DFT results

compound & symmetry & theory & result \\
\hline
PtFe4Cr & F-43m & r²SCAN & density of states within about 0.2 eV of the Fermi energy 0.671 states/eV per atom; DOS spin polarization near EF -30.87 %; maximum atom-resolved spin moment 3.437 μ_B \\
GaHf2Ge3 & R-3m & GGA-PBEsol & density of states within about 0.2 eV of the Fermi energy 0.620 states/eV per atom; isotropically averaged Drude plasma energy 4.865 eV; unscreened plasma energy in the basal plane 5.177 eV; c-axis Drude plasma frequency 4.172 eV; bulk resistivity × MFP, directional mean 11.49 10⁻¹⁶ Ω m²; resistivity–mean free path product in the basal plane 10.33 10⁻¹⁶ Ω m² \\
AlHf4C2Te & P-6m2 & r²SCAN & density of states within about 0.2 eV of the Fermi energy 0.187 states/eV per atom \\
InSnSb & P3m1 & OFR2 & density of states within about 0.2 eV of the Fermi energy 0.393 states/eV per atom; mean carrier speed at the Fermi energy 8.664 10⁵ m/s \\
PbTi4Sb & P-6m2 & optB88-vdW & density of states within about 0.2 eV of the Fermi energy 1.175 states/eV per atom \\
AlPd2La & R-3m & GGA-PBEsol & density of states within about 0.2 eV of the Fermi energy 0.544 states/eV per atom; mean carrier speed at the Fermi energy 5.263 10⁵ m/s; G_VRH 32.51 GPa; modulus of elasticity (Hill average) 87.35 GPa; single-crystal elastic constant C11 157.4 GPa; single-crystal elastic constant C12 73.82 GPa \\
TiTa4C5 & R-3m & vdW-DF3-opt1 & density of states within about 0.2 eV of the Fermi energy 0.289 states/eV per atom \\
Mo3TaHf2 & Cmm2 & GGA-PBEsol & density of states within about 0.2 eV of the Fermi energy 1.060 states/eV per atom; G_VRH 62.50 GPa; modulus of elasticity (Hill average) 168.2 GPa; isotropically averaged Drude plasma energy 6.186 eV; bulk resistivity × MFP, directional mean 6.838 10⁻¹⁶ Ω m²; Poisson's ratio from the Hill-averaged bulk and shear moduli 0.346 \\